DFT results

FeNi5Au2N2 (I4/mmm) by r²SCAN (remark: another spin order may be lower) -> magnetic moment 3.88 μB per formula unit
Ni2In-type SrH2 by HSEsol -> magnetic moment 0.00 μB/formula unit
LaCN2 (R-3m) by r2SCAN+rVV10 -> magnetic moment 0.00 μB per formula unit
InAsO4 (I-4) by r2SCAN+rVV10 -> total magnetic moment per formula unit 0.00 μB
LaPd2Au (Pmma) by r²SCAN -> net magnetisation 0.00 μB per formula unit
NaVO2 (R-3m) by r²SCAN (remark: the magnetic order is undecided) -> magnetic moment 0.00 μB per formula unit
CsNaPtC2 (P3m1) by r²SCAN -> net magnetisation 0.00 μB per formula unit
spinel MgSc2Se4 by r²SCAN -> net magnetic moment 0.00 μB/formula unit
CuV2Te4 (Pm) by r²SCAN -> net magnetic moment 3.65 μB per formula unit
GaAlN2 (P3m1) by r2SCAN+rVV10 -> net moment per formula unit 0.00 μB
NaRu2Si2 (I4/mmm) by r²SCAN -> total spin moment 0.00 μB/formula unit
BaV6O16 (Amm2) by r²SCAN -> total spin moment per formula unit 0.00 μB